r2SCAN+rVV10 run on orthorhombic Mg4Hf4Sb3As (#38) (remark: doubtful: it includes the strain energy of another functional's geometry) finished: ΔE_mix vs. I4/mmm MgHfSb and I4/mmm MgHfAs = 14.40 meV atom⁻¹
DFT-r2SCAN run on tetragonal PtAgAu2 intermetallic (#123) finished: average partial charge on platinum by Bader partitioning = -0.20 e, average partial charge on silver by Bader partitioning = 0.34 e, average partial charge on gold by Bader partitioning = -0.07 e
r2SCAN+rVV10 run on PbMo2O5(SeO3)2 (P-1) finished: elastic tensor component C44 = 31.4 GPa, elastic tensor component C55 = 22.0 GPa, elastic tensor component C66 = 23.9 GPa, elastic tensor component C14 = 4.6 GPa, elastic tensor component C15 = 9.9 GPa, elastic tensor component C16 = 10.7 GPa
DFT-r2SCAN run on tetragonal Ta2W2Ru intermetallic (#139) finished: ruthenium electric field gradient (Vzz) = -4.34 ×10²¹ V/m², Ru quadrupolar asymmetry parameter ηQ = 0.00, magnitude of the Ru quadrupole coupling constant = 48.3 MHz, position of the highest-frequency peak in the ruthenium NQR spectrum = 14.5 MHz
r2SCAN+rVV10 run on orthorhombic Ba3PtAs4 (barium platinum arsenide) (#71) finished: real relative permittivity (n² − k²) at 633 nm = 9.8, ε″(633 nm) = 8.1
DFT-r2SCAN run on tetragonal Mg5Al2Sn intermetallic (#140) finished: shear elastic modulus = 9.7 GPa, Young's modulus of elasticity = 27.1 GPa, Poisson's ratio (μ) = 0.40, density = 2.78 g/cm³, hydrostatic bulk modulus = 44.0 GPa, Ranganathan–Ostoja-Starzewski anisotropy index = 1.0
r2SCAN+rVV10 run on orthorhombic PbCdOF2 (#63) finished: magnitude of the O quadrupole coupling constant = 1.06 MHz, position of the highest-frequency peak in the oxygen NQR spectrum = 0.301 MHz, fluorine electric field gradient (Vzz) = -1.60 ×10²¹ V/m², F quadrupolar asymmetry parameter ηQ = 0.41
r2SCAN + spin-orbit coupling run on triclinic C16H11Cl2NOS (#2) finished: SOC-induced valence-band spin splitting = 0.00 meV, coefficient α of the SOC-induced valence-band spin splitting = 0.00 eV Å, spin splitting of the conduction band = 0.00 meV, CB spin-splitting coefficient α = 0.00 eV Å
DFT-r2SCAN run on Zr3Ru2Zn (P4/mmm) finished: interband ε2 averaged over 800–2500 nm = 39
r2SCAN + spin-orbit coupling run on sinoite (Si2ON2), p-type carriers finished: Seebeck coefficient S at room temperature and doping concentration 1e+18 cm⁻³ = 639 μV K⁻¹, Seebeck coefficient S at room temperature and doping concentration 1e+19 cm⁻³ = 442 μV K⁻¹, Seebeck coefficient S at room temperature and doping concentration 1e+20 cm⁻³ = 251 μV K⁻¹, Seebeck coefficient S at room temperature and doping concentration 1e+21 cm⁻³ = 98 μV K⁻¹
r2SCAN+rVV10 shifted to the HSE06 gap run on hexagonal Rb2PuCl6 (rubidium plutonium chloride) (#186) finished: refractive index perpendicular to the c axis at 589 nm = 1.81, refractive index along the c axis at 589 nm = 1.77
DFT-r2SCAN run on monoclinic Na4Mg4Pb3 intermetallic (#12) finished: incompressibility = 28 GPa